DFT results

hybrid DFT (HSE06) gives barium thorium oxide (Ba6ThO8) (No. 225) a calculated band gap E_g of 4.09 eV.
r2SCAN+rVV10 predicts that C4H4CoN2O10V4 (No. 11) has a principal component of the electric field gradient at the cobalt site of -13.8 ×10²¹ V/m², an EFG asymmetry parameter η at the Co site of 0.77, an absolute value of the nuclear quadrupole coupling constant of cobalt of 140 MHz and a highest Co NQR frequency of 28.2 MHz.
DFT (r2SCAN) predicts that Hf3Co2Ir (Cmmm) has a ρλ figure of merit along the worst transport axis of 21.8 ×10⁻¹⁶ Ω m² and a spin polarization of the current of 39 %.
DFT (PBEsol) gives the Sr-Co-Rh compound Sr2CoRh (No. 160) a V/N of 29.4 Å3/atom.
DFT (r2SCAN) gives the Hf-Pd-Al compound Hf2PdAl2 (No. 127) an absolute value of the nuclear quadrupole coupling constant of palladium of 80.9 MHz, a highest Pd NQR frequency of 24.3 MHz, a principal component of the electric field gradient at the aluminum site of -1.08 ×10²¹ V/m², an EFG asymmetry parameter η at the Al site of 0.68, an absolute value of the nuclear quadrupole coupling constant of aluminum of 3.82 MHz and a highest Al NQR frequency of 1.06 MHz.
hybrid DFT (HSE06) gives RuAsSe (P21/c) a calculated band gap E_g of 1.32 eV.
DFT (r2SCAN) gives KNbO3 (P4mm) an average QTAIM atomic volume of K of 15.8 Å^3, an average QTAIM atomic volume of Nb of 9.1 Å^3 and an average QTAIM atomic volume of O of 13.3 Å^3.
DFT (r2SCAN) predicts that titanium nickel boride (TiNiB4) (No. 191) has a closest B–B contact distance of 1.75 angstrom, a nearest-neighbour bond length d(Ni–B) of 2.27 angstrom and a nearest-neighbour bond length d(Ti–B) of 2.34 angstrom.
DFT (r2SCAN) predicts that barium superoxide (Ba(O2)2) (No. 15) (remark: has imaginary modes) has a most negative phonon frequency of -58 1/cm.
r2SCAN with HSE06 band edges gives a Mg(Sc) center in double perovskite Sr2ScTaO6 (No. 14) (growth conditions most conducive to defect formation) (remark: further charges may be stable) an E_form at the VBM (q = +1) of 0.70 eV, an E_form at the VBM (q = 0) of 1.10 eV and an E_form at the VBM (q = -1) of 1.95 eV.
DFT (r2SCAN) gives Gd2AuAl6Si4 (R-3m) a net magnetization of 1.10 μ_B/atom.
DFT (r2SCAN) gives PrRu3B2 (P6/mmm) a high-energy cut-off of the phonon spectrum of 83 meV.
DFT (r2SCAN) predicts that the Nb-Pt-Pd compound Nb2PtPd3 (No. 25) has a calculated band gap E_g of 0.00 eV.
hybrid DFT (HSE06) gives keatite silicon(IV) oxide a calculated band gap E_g of 7.60 eV. In experiments on SiO2 (amorphous, fused silica), the band gap is 9.0 eV (298 K).
PBEsol, with HSE06's band energies gives lithium strontium tin telluride (Li2SrSnTe4) (No. 121) a μ(m*_DOS/m_0)^(3/2) for electrons of 20 cm²/Vs and an electron mobility μ_n parallel to c (tetragonal, trigonal or hexagonal symmetry) of 110 cm²/Vs.
r2SCAN+U predicts that plutonium molybdenum fluoride (PuMoF6) (No. 12) has an electron effective mass m_e* along the b direction of 20 m0 and a m_e* (5° from [100]) of 20 m0.
r2SCAN0 gives bismuth aluminum sulfide (BiAlS3) (No. 11) a calculated band gap E_g of 2.95 eV.
r2SCAN shifted to the HSE06 gap gives gamma0-lithium zinc orthosilicate a refractive index at 589 nm at 6° to the c axis of 1.64, a refractive index n along [010] at λ = 589 nm of 1.65 and a n(589 nm) nearly ⊥ bc of 1.66.
DFT (r2SCAN) predicts that scandium rhodium copper boride (Sc2Rh5CuB2) (No. 127) has an intraband plasma frequency of 3.13 eV, a v_F,rms of 3.08 ×10⁵ m/s, a figure of merit ρ_0λ of 17.4 ×10⁻¹⁶ Ω m², a minimum plasma energy ħω_p of 2.41 eV, a largest principal value of ω_p of 4.23 eV and a resistivity–mean free path product along the best axis of 8.94 ×10⁻¹⁶ Ω m².
HSE06 with spin–orbit coupling predicts that holes in AgBi2CuO2Se2 (No. 115) has a highest power factor normalised by the relaxation time at 300 K with a Seebeck coefficient of magnitude no less than 100 microvolts per K of 26 ×10¹⁰ W/(m K² s).
r2SCAN+U predicts that natrotantite (Na2Ta4O11) (NSP calculation) has a rigidity modulus of 58 GPa and a tensile modulus of 156 GPa.
DFT (r2SCAN) predicts that the Pd-Ni compound Pd2Ni (No. 139) (+2% uniaxial deformation along [001]) has a V/N of 13.7 Å3/atom.
DFT (r2SCAN) gives Prussian blue analogue K2NiFe(CN)6 an average net Bader charge per K atom of 0.93 e, an average net Bader charge per Ni atom of 1.40 e, an average net Bader charge per Fe atom of 1.04 e, an average net Bader charge per C atom of 0.81 e and an average net Bader charge per N atom of -1.53 e.
DFT (r2SCAN) gives the (001) surface of V2SiO5 (P-1) a surface formation energy of 1.12 J/m2.